First-principles data

DFT (r2SCAN) gives NaUPd₆ [P4/mmm, tetragonal] an energy above the convex hull of 13 meV/atom, an E_coh per atom of 4.31 eV per atom, a total density of states (TDOS) at EF of 0.62 per eV per atom, a γ_band of 11.76 mJ/(mol K²), a volumetric mass density of 11.18 g/cm³ and a formation enthalpy with spin-orbit coupling of -0.427 eV per atom.